Simulation summary

BaAg2Sn2 (space group I4/mmm); DFT (r2SCAN); volume of the conventional unit cell (Z = 2): 270.4 Å³
Cs2PuO2Cl4 (space group C2/m); r²SCAN+rVV10; volume of the conventional unit cell: 508.1 Å³; number of atoms in the cell: 18
Ba(BrO3)Br (space group Cmc21); DFT (r2SCAN); volume of the conventional unit cell (Z = 4): 558.5 Å³
CaPtBi2 (space group P-6m2); hybrid DFT (HSE06); volume of the conventional unit cell (4 atoms): 114.4 Å³
Pd12AuBi3 (space group P4/mmm); DFT (r2SCAN); volume of the conventional unit cell (16 atoms): 268.8 Å³
FeBrI (space group R3m); rev-vdW-DF2; volume of the conventional unit cell (hexagonal axes): 244.5 Å³; number of formula units Z: 3; volume per atom: 27.16 Å³
W2SO9 (space group P4/mmm); DFT (PBE); volume of the conventional unit cell (Z = 1): 156.8 Å³
SnSi5Ge6 (space group C2); AM05; volume of the conventional unit cell: 541.4 Å³; number of atoms in the cell: 24
Cs2KRuOF5 (space group I4mm); DFT (r2SCAN); volume of the conventional unit cell (20 atoms): 375.6 Å³; volume per atom: 18.78 Å³
ZrP2 (space group Pnma); r²SCAN+rVV10; volume of the conventional unit cell (12 atoms): 200.6 Å³
TiGeO4 (space group Cmmm); DFT (PBE); volume of the conventional unit cell (Z = 2): 124.1 Å³; volume per atom: 10.34 Å³
Ba2TiSnO6 (space group P4/mmm); DFT (PBEsol); volume of the conventional unit cell: 133.2 Å³; number of formula units Z: 1
TiPtAu2 (space group P4/mmm); DFT (LDA); volume of the conventional unit cell (4 atoms): 63.28 Å³
CsRbSrSn2S4 (space group Cm); PET-OMAD-S (machine-learned potential); volume of the conventional unit cell: 545.2 Å³; number of formula units Z: 2
Fe3Co4Rh (space group P4/mmm); DFT (r2SCAN); volume of the conventional unit cell (Z = 1): 94.00 Å³
YScAlInN4 (space group Pmm2); DFT (PBEsol); volume of the conventional unit cell: 93.18 Å³; number of atoms in the cell: 8